Calculated properties

Task: estimate the optB88-vdW result for ZrP (Fm-3m).
Answer: unit-cell volume 149.8 Å³, number of formula units Z 4 and volume per atom 18.72 Å³

Task: estimate the r²SCAN result for VAu2 (C2/m).
Answer: volume of the unit cell (Z = 4) 193.5 Å³

Q: What does r²SCAN give for monoclinic Cu2RuO6 (P2/m, monoclinic)?
A: The conventional cell volume (9 atoms) is 106.1 Å³.

Q: What does LDA give for cubic K3Ba (Fm-3m, cubic)?
A: The unit cell volume (16 atoms) is 967.3 Å³ and the volume per atom is 60.46 Å³.

Q: What does LAK give for cubic BeCd3Se4 (P-43m, cubic)?
A: The unit cell volume is 213.8 Å³ and the number of formula units Z is 1.

Q: What does PBEsol give for NbRh2Al3 (P4/mmm)?
A: The unit cell volume (6 atoms) is 85.28 Å³ and the volume per atom is 14.21 Å³.

Task: estimate the PBEsol result for AgBiS2 (R-3m).
Answer: unit cell volume (hexagonal axes, Z = 3) 254.6 Å³ and volume per atom 21.22 Å³

Q: What does PBEsol give for orthorhombic Fr3RbCu4 (Pmmm, orthorhombic)?
A: The conventional cell volume (Z = 1) is 287.1 Å³.